Simulation summary

Pu2ClF4 (#166)
functional: HSE06 hybrid DFT
calculated band gap E_g: 0.11 eV

HfZr3Pd4 (#6)
functional: r2SCAN meta-GGA
E_f: -0.67 eV per atom

CdGa4P4S (#160), oxygen replacing phosphorus, site 3a at 0 0 0.05, in the growth that favours it most
functional: r²SCAN with HSE06 band edges
defect formation enthalpy with the Fermi energy at midgap: 2.14 eV

CdIn2GeAs4 (#121), p-type transport
functional: HSE06 + SOC
S (900 K, doping 1e+18 cm⁻³): 17 uV/K
S (900 K, doping 1e+19 cm⁻³): 398 uV/K
S (900 K, doping 1e+20 cm⁻³): 238 uV/K
S (900 K, doping 1e+21 cm⁻³): 104 uV/K

PbSbF7 (#2)
functional: r²SCAN+rVV10
stiffness coefficient c24: -9.1 GPa
stiffness coefficient c25: 3.2 GPa
stiffness coefficient c26: 3.1 GPa
stiffness coefficient c34: -1.8 GPa
stiffness coefficient c35: -4.6 GPa
stiffness coefficient c36: 0.8 GPa

Rh4BiSb12 (#204)
functional: r2SCAN meta-GGA
unscreened free-carrier plasma energy ħω_p: 3.21 eV
lowest plasmon frequency: 16.17 eV
solar absorptance of an opaque sample: 46 %
light transmittance τ_v of a 10 nm layer: 15 %
mean imaginary part of the interband dielectric function from 800 to 2500 nm: 21

ScHf3Zn4 (#47)
functional: r2SCAN meta-GGA
imaginary part of the interband dielectric function at 0.5 eV: 12
imaginary part of the interband dielectric function at 0.75 eV: 21
imaginary part of the interband dielectric function at 1 eV: 28
imaginary part of the interband dielectric function at 1.25 eV: 26
imaginary part of the interband dielectric function at 1.5 eV: 28
imaginary part of the interband dielectric function at 2 eV: 25

CuAlS2 (P-4m2), Al vacancy
functional: r²SCAN with HSE06 band edges
no. of unpaired e⁻ (charge 0): 1
no. of unpaired e⁻ (charge -2): 1
no. of unpaired e⁻ (charge -3): 0.00

Zr2I3Cl3 (#189)
functional: r²SCAN+rVV10
E_f: -1.59 eV per atom

B6AsP3Sb2 (P1)
functional: HSE06 hybrid DFT
remark: doubtful: it includes the strain energy of another functional's geometry
B3As2Sb–B3P2Sb mixing energy (Imm2 endmembers as reference): 3.301 meV per atom

Gd3BiO7 (P-1)
functional: r²SCAN and HSE06
centre of the most intense infrared absorption band: 285 cm⁻¹
integrated intensity of the strongest infrared absorption band: 1468 km/mol
total infrared intensity: 8846 km/mol
maximum polar-mode LO frequency ω_LO: 648 cm⁻¹

CuCoPdS4 (#74)
functional: r2SCAN meta-GGA
E_f: -0.44 eV per atom

C11H11Cl2N3O3 (P-1)
functional: r²SCAN+rVV10
mean Bader atomic volume of carbon: 8.2 Å3
mean Bader atomic volume of hydrogen: 5.5 Å3
mean Bader atomic volume of oxygen: 18.1 Å3
mean Bader atomic volume of nitrogen: 12.5 Å3
mean Bader atomic volume of chlorine: 29.0 Å3

Mn3SiN (#63)
functional: r²SCAN + SOC
N orbital magnetic moment (spin quantization axis along [1 −0.31 0]): -0.003 μB
orbital magnetic moment of nitrogen with spins along c: 0.000 μB

TaNbMoAl9 (Cm)
functional: r2SCAN meta-GGA
a-axis lattice constant: 9.258 Å
b-axis lattice constant: 3.874 Å
lattice constant c: 11.32 Å

Pd3P (#62)
functional: r2SCAN meta-GGA
mean net atomic charge of Pd from Bader analysis: -0.02 e
mean net atomic charge of P from Bader analysis: 0.06 e

TeSe2 (#12)
functional: r²SCAN+rVV10
B/G: 2.47
longitudinal sound velocity v_L: 2.64 km s⁻¹
shear sound velocity: 1.35 km s⁻¹
mean acoustic wave velocity: 1.52 km s⁻¹
Debye temperature θ_D: 142 K
minimum lattice thermal conductivity: 0.29 W m-1 K-1

Na2CdZnP2 (#187)
functional: DFT (PBEsol)
remark: without LO-TO splitting
highest optical phonon frequency at Γ: 345 cm⁻¹

stannite Cu2HgSnSe4 (#121)
functional: r2SCAN meta-GGA
stiffness coefficient c11: 77.6 GPa
stiffness coefficient c12: 51.3 GPa
stiffness coefficient c13: 51.5 GPa
stiffness coefficient c33: 76.3 GPa
stiffness coefficient c44: 29.9 GPa
stiffness coefficient c66: 31.4 GPa

NaLa2TaS4O2 (#1)
functional: r2SCAN meta-GGA
static dielectric constant: 25.5

Hf4AlSnC2 (#187)
functional: r2SCAN meta-GGA
zz component of the Al electric-field-gradient tensor in its principal axis system: -5.13 ×10²¹ V/m²
η of the EFG at Al: 0.00
size of the Al NMR quadrupolar coupling C_Q: 18.2 MHz
highest-frequency Al NQR line: 5.45 MHz
zz component of the Sn electric-field-gradient tensor in its principal axis system: -29.2 ×10²¹ V/m²
η of the EFG at Sn: 0.00

MgRhCu2 (P4/mmm)
functional: r2SCAN meta-GGA
mean Bader atomic volume of magnesium: 5.0 Å3
mean Bader atomic volume of rhodium: 19.8 Å3
mean Bader atomic volume of copper: 14.0 Å3

L12 MnPt3 (Pm-3m), Si substituting for Pt, 1 in 24
functional: DFT (PBEsol)
a-axis lattice constant: 3.868 Å
mean dopant–neighbour distance over the 12 closest atoms: 2.701 Å
change in cell volume per atom: -0.357 %

RhIn2(100) (#123), terminated by half a plane of In over RhIn
functional: r2SCAN meta-GGA
surface energy γ: 0.87 J/m²

Ba4SrBi3O12 (Im-3m)
functional: r2SCAN meta-GGA
zz component of the Ba electric-field-gradient tensor in its principal axis system: 1.56 ×10²¹ V/m²
η of the EFG at Ba: 0.00
size of the Ba NMR quadrupolar coupling C_Q: 8.91 MHz
highest-frequency Ba NQR line: 4.45 MHz
zz component of the Sr electric-field-gradient tensor in its principal axis system: 0.00 ×10²¹ V/m²
zz component of the Bi electric-field-gradient tensor in its principal axis system: -49.4 ×10²¹ V/m²

Tl3B3S10(112) (#2), terminated by 2 S over 2 S and S, from the bulk band edges
functional: HSE06 hybrid DFT
surface EA: 3.26 eV

Cs2AlBr5 (#123)
functional: PET-MAD-S 1.6 (machine-learned potential)
remark: without LO-TO splitting
highest optical phonon frequency at Γ: 307 cm⁻¹

CaBi2F8 (#139)
functional: r2SCAN meta-GGA
mean net atomic charge of Ca from Bader analysis: 1.71 e
mean net atomic charge of Bi from Bader analysis: 2.29 e
mean net atomic charge of F from Bader analysis: -0.79 e

Fe14GaAl (#65)
functional: r2SCAN meta-GGA
plasma frequency ω_p: 5.10 eV
v_F,rms: 4.71 ×10⁵ m/s
ρ·λ: 11.0 ×10⁻¹⁶ Ω m²
minimum plasma energy ħω_p: 4.82 eV
maximum plasma energy ħω_p: 5.41 eV
figure of merit ρλ along the optimal transport axis: 9.19 ×10⁻¹⁶ Ω m²

PdPt2AgO6 (Cmmm)
functional: DFT (PBEsol)
calculated band gap E_g: 0.00 eV

RhPtSn (#194)
functional: r2SCAN meta-GGA
hyperbolic spectral bandwidth Δ(ħω): 0.00 eV
mean imaginary part of the interband dielectric function from 800 to 2500 nm: 35

ScZrAl6 (#225)
functional: r2SCAN meta-GGA
modulus of rigidity: 76 GPa
E-modulus: 182 GPa